Simulation summary

PBEsol run on CaBe5 in P6/mmm finished: cell volume = 69.54 Å³, number of formula units Z = 1, volume per atom = 11.59 Å³
EAM (force field) run on Mo4Ni3 in P6/mmm finished: cell volume V = 99.15 Å³, number of formula units Z = 1, volume per atom = 14.16 Å³
r²SCAN run on Zr2WGe6 in C222, No. 21 finished: unit cell volume (18 atoms) = 304.9 Å³
r²SCAN run on UPdAs in P63/mmc, No. 194 finished: cell volume = 125.2 Å³, number of atoms in the cell = 6
PBE run on Sc2Cr4Si5 in Ibam, No. 72 finished: cell volume V (44 atoms) = 596.6 Å³, volume per atom = 13.56 Å³
r²SCAN run on SrPd3Ge2 in Imma finished: volume of the unit cell (Z = 4) = 448.3 Å³, volume per atom = 18.68 Å³
r²SCAN run on SrHfV2O8 in P-1 finished: cell volume V = 579.4 Å³, number of formula units Z = 4, volume per atom = 12.07 Å³
PET-MAD-S 1.6 (machine-learned potential) run on Ga3Y2Sb5 in Imm2, No. 44 (remark: doubtful: it relaxed to a cell whose proportions differ from the given one's by over 8%) finished: volume of the unit cell = 613.5 Å³, number of formula units Z = 2, volume per atom = 30.67 Å³
HSE06 run on Ti4GaC2Se in P-6m2, No. 187 finished: unit cell volume (Z = 1) = 106.8 Å³, volume per atom = 13.35 Å³
PBE run on Ti2PtNiSi2 in Pmc21, No. 26 finished: unit cell volume = 169.2 Å³, number of formula units Z = 2
MS2 run on Cs18Ti4O17 in P-1, No. 2 finished: volume of the conventional unit cell (39 atoms) = 1007 Å³, volume per atom = 25.81 Å³
PBE run on BaYPb in P4/nmm, No. 129 finished: volume of the conventional unit cell (6 atoms) = 232.7 Å³
r²SCAN run on Si2O3Br2 in I213, No. 199 finished: unit cell volume = 635.6 Å³, number of formula units Z = 4, volume per atom = 22.70 Å³
rev-vdW-DF2 run on PbSnPAs in R3m, No. 160 finished: cell volume (hexagonal axes, Z = 3) = 388.0 Å³
r²SCAN run on BaWCu2 in P-3m1 finished: unit cell volume = 1924 Å³, number of atoms in the cell = 80
r²SCAN run on iron disilicide (FeSi2) in P42/mnm, No. 136 finished: volume of the conventional unit cell = 87.04 Å³, number of atoms in the cell = 6